Simulation summary

Crystal  Symmetry  Method  Remark  Result
AgBaPdSr  Amm2  GGA-PBEsol  -  conventional cell volume 238.0 Å³; number of formula units Z 2
Ga4InSb5  Imm2  r2SCAN0  -  unit cell volume 588.7 Å³; number of atoms in the cell 20
Mo6S8Sc  R-3  r2SCAN meta-GGA  -  unit cell volume (hexagonal axes) 798.3 Å³; number of atoms in the cell 45
CrGe2Ni9  P4/mmm  r2SCAN meta-GGA  -  unit cell volume 131.9 Å³; number of formula units Z 1
CGe4  Imma  DFT-LDA  -  cell volume V 367.1 Å³; number of atoms in the cell 20
Li2O40P12Pb9  P-1  r2SCAN meta-GGA  -  unit cell volume (63 atoms) 860.0 Å³
Ba2Pd2Si3Ge3  C2  BLYP  -  cell volume 456.6 Å³; number of atoms in the cell 20
BaO6SnTi2  P4/mmm  GGA-PBEsol  -  cell volume 122.3 Å³; number of atoms in the cell 10
ordered Al0.5In0.5N  P4/mmm  PET-OMat-S (machine-learned potential)  -  conventional cell volume (4 atoms) 44.08 Å³
Be2Pb2SSe3  P3m1  r2SCAN meta-GGA  -  volume of the unit cell 200.3 Å³; number of formula units Z 1
CsHoS2  R-3m  r2SCAN meta-GGA  not the ground state; doubtful: the cell isn't fully relaxed  unit cell volume (hexagonal axes, 12 atoms) 347.3 Å³; volume per atom 28.94 Å³
Al3AsInSb3  P1  r2SCAN meta-GGA  -  cell volume 464.7 Å³; number of atoms in the cell 16; volume per atom 29.04 Å³
AgAuPdSn  F-43m  GGA-PBEsol  -  unit cell volume (16 atoms) 276.4 Å³
LiMn2P2Rb  P4/nmm  r2SCAN+rVV10  -  volume of the unit cell 239.3 Å³; number of formula units Z 2; volume per atom 19.94 Å³
Li8Ni  I4/mmm  BEEF-vdW  -  cell volume V (Z = 2) 300.8 Å³
AsInS4  I-4  r2SCAN+rVV10  -  unit cell volume (Z = 2) 303.5 Å³